First-principles data

Q: What does DFT (r2SCAN) give for Ba2NdPaO6 in Fm-3m?
A: The cell volume (40 atoms) is 723.6 Å³.

Q: What does DFT (PBEsol) give for tetragonal Mg₄SeTe₃ in P4̄m2, No. 115?
A: The cell volume is 251.1 Å³, the number of formula units Z is 1 and the volume per atom is 31.39 Å³.

Q: What does DFT (r2SCAN) give for monoclinic Tl₂SrP₂O₆ in C2/m, No. 12?
A: The conventional cell volume is 365.6 Å³, the number of atoms in the cell is 22 and the volume per atom is 16.62 Å³.

Task: estimate the hybrid DFT (HSE06) result for orthorhombic Cd₂ZnO₃ in Imm2, No. 44.
Answer: unit-cell volume 176.4 Å³ and number of formula units Z 2